Calculated properties

Formula	Symmetry	Method	Result
Pt$_{2}$VO$_{6}$ (platinum vanadium oxide)	C2/m	r2SCAN+U	unit cell volume (54 atoms) 593.5 Å³
VSbO$_{5}$	C2/c	LDA+U	unit cell volume (Z = 4) 396.6 Å³; volume per atom 14.17 Å³
ordered Si$_{0.5}$Ge$_{0.5}$Cl$_{2}$	Pmn2$_{1}$	PET-MAD-S 1.6+D3(BJ) (machine-learned potential)	unit cell volume (12 atoms) 340.5 Å³
Ti-Al compound Ti$_{5}$Al$_{2}$	C2/m	HISS	cell volume (14 atoms) 230.1 Å³; volume per atom 16.44 Å³
ordered Mg0.25Zn0.75Se0.125S0.125Te0.75	Cm, #8	HSE	volume of the conventional unit cell 891.8 Å³; number of atoms in the cell 32
Sr-Al-Sn compound SrAlSn$_{3}$	I4mm	r²SCAN	unit-cell volume 287.3 Å³; number of atoms in the cell 10
Ca$_{2}$Fe$_{2}$TaN$_{5}$ (calcium iron tantalum nitride)	P$\bar{4}$2$_{1}$m	r²SCAN	volume of the unit cell (Z = 2) 302.4 Å³
Nb5Te4	I4/m	HSE12s	volume of the unit cell (Z = 2) 386.9 Å³
InBNP	P3m1	r²SCAN	unit cell volume (4 atoms) 55.55 Å³
Hf-Fe-Pd-Ga compound Hf$_{3}$FePd$_{2}$Ga$_{3}$	P$\bar{6}$	GGA-PBE	unit-cell volume 150.0 Å³; number of atoms in the cell 9; volume per atom 16.67 Å³
Al$_{4}$SbAs$_{3}$	P3m1	r²SCAN	cell volume V 195.6 Å³; number of formula units Z 1; volume per atom 24.45 Å³
MoSSe	P$\bar{6}$m2	LDA	volume of the conventional unit cell 109.0 Å³; number of formula units Z 2; volume per atom 18.17 Å³